Simulation summary

B2 LiMg (Pm-3m) was studied in PET-OMat-S (machine-learned potential), where its unit cell volume (Z = 1) equals 40.10 Å³. Within r²SCAN, hexagonal GdIrSnH₂ (P6₃/mmc) is found to have a unit cell volume (Z = 2) of 146.6 Å³ and a volume per atom of 14.66 Å³. Within r²SCAN, Ga5Al3NSb7 (Pmm2) is found to have a unit cell volume of 419.9 Å³ and a number of formula units Z of 1. Within PET-OMat-S (machine-learned potential), monoclinic La₂Ag₃Cu (Cm) is found to have a unit cell volume of 282.7 Å³, a number of atoms in the cell of 12 and a volume per atom of 23.56 Å³. Within r2SCAN+rVV10, triclinic Bi₂SiS₅ (P-1) is found to have a unit cell volume of 385.6 Å³ and a number of atoms in the cell of 16. monoclinic CuMgAlTe₃ (P2₁/c) was studied in r2SCAN+rVV10, where its unit cell volume equals 1308 Å³, its number of formula units Z equals 8 and its volume per atom equals 27.25 Å³. Within r2SCAN+rVV10, Y4IrCl5 (C2/m) is found to have a unit cell volume (Z = 2) of 543.2 Å³. tetragonal MnRuIrSn (P4₂/mmc) was studied in r²SCAN, where its unit cell volume equals 121.7 Å³ and its number of atoms in the cell equals 8. Na2TeI6 (C2/m) was studied in r2SCAN+rVV10, where its unit cell volume (18 atoms) equals 695.5 Å³ and its volume per atom equals 38.64 Å³. triclinic C₁₆H₂₀B₂N₂ (P-1) was studied in r2SCAN+D4, where its unit cell volume (Z = 1) equals 370.4 Å³. Within r2SCAN+rVV10, monoclinic NiAs₂S₄ (C2/m) is found to have a unit cell volume (14 atoms) of 298.6 Å³. Within LDA, trigonal Al₄N₃P (P3m1) is found to have a unit cell volume of 97.99 Å³ and a number of atoms in the cell of 8.